{"formula": "Au2 Ba1 Zn3", "sg": "C2/m", "xc": "DFT-r2SCAN", "EFG V_zz (Ba) [×10²¹ V/m²]": -7.47, "η_Q(Ba)": 0.53, "unsigned quadrupole coupling constant (QCC) of Ba [MHz]": 42.6, "frequency of the uppermost Ba NQR line [MHz]": 22.3}
{"formula": "As1 Nb3 Se3", "sg": "P63/m", "xc": "DFT-r2SCAN", "EFG V_zz (Nb) [×10²¹ V/m²]": -0.93, "η_Q(Nb)": 0.29, "unsigned quadrupole coupling constant (QCC) of Nb [MHz]": 7.22, "frequency of the uppermost Nb NQR line [MHz]": 1.20, "EFG V_zz (As) [×10²¹ V/m²]": 0.07, "η_Q(As)": 0.00}
{"formula": "Al3 Mg2 Sn1", "sg": "R-3m", "xc": "DFT-r2SCAN", "EFG V_zz (Mg) [×10²¹ V/m²]": 0.31, "η_Q(Mg)": 0.00, "unsigned quadrupole coupling constant (QCC) of Mg [MHz]": 1.48, "frequency of the uppermost Mg NQR line [MHz]": 0.443, "EFG V_zz (Al) [×10²¹ V/m²]": 2.27, "η_Q(Al)": 0.28}
{"formula": "La2Pt3CuZn4", "sg": "P-4m2", "xc": "DFT-r2SCAN", "EFG V_zz (La) [×10²¹ V/m²]": 3.66, "η_Q(La)": 0.84, "unsigned quadrupole coupling constant (QCC) of La [MHz]": 18.2, "frequency of the uppermost La NQR line [MHz]": 3.61, "EFG V_zz (Cu) [×10²¹ V/m²]": 2.98, "η_Q(Cu)": 0.00}